Calculated properties

- CuKFr2F6 (Fm-3m): HSE06 theoretical least direct gap 4.26 eV, theoretical band gap with spin-orbit coupling 4.23 eV
- IrCoY2 (Fm-3m): r2SCAN states at Fermi level with spin-orbit coupling 0.35 per eV per atom, cohesive energy with spin-orbit coupling 5.33 eV/atom
- orthorhombic perovskite barium titanate, Ba-site Tb: r2SCAN with HSE06 band edges (remark: further charges may be stable; By its imaginary polar vibration the perfect crystal would distort at 0 K, and these numbers are for the undistorted form; 4f levels left out) transition level above valence band (+1/0) 3.74 eV, transition level below conduction band (+1/0) 0.00 eV
- Ni9ZrMg2 (R-3m): r2SCAN + spin-orbit coupling orbital moments (spins along c, Zr) -0.003 μB
- Ru8La3B6 (Fmmm): r2SCAN interband ε2 (3 eV) 16, interband ε2 (5 eV) 8.7
- Ba3CaSi2 (Ibam), P on Si's site: HSE06 (remark: further charges may be stable) transition level above valence band (+1/0) 0.34 eV, transition level below conduction band (+1/0) 0.00 eV
- TbPr2Rb3S6 (C2/m): HSE06 (remark: 4f levels left out) theoretical least direct gap 3.44 eV
- PuSr2KO6 (P21/c): r2SCAN+U nearest neighbours (Pu–O) 1.98 Å, nearest neighbours (Sr–O) 2.49 Å, nearest neighbours (K–O) 2.54 Å
- In3Ga3P4Sb2 (P3m1), +4.5% shear strain between [11-20] and [1-100]: PET-OMat-S (machine-learned potential) (remark: without LO-TO splitting) highest zone-center phonon 336 cm⁻¹
- Y6P2Te3Se (C2/m): HSE06 theoretical band gap with spin-orbit coupling 0.00 eV
- C10H8N6O7 (P-1): r2SCAN + spin-orbit coupling r2SCAN gap with the coupling 1.98 eV
- NiMn7 (Pmmm): PBEsol (remark: doubtful) volume 10.5 Å³ per atom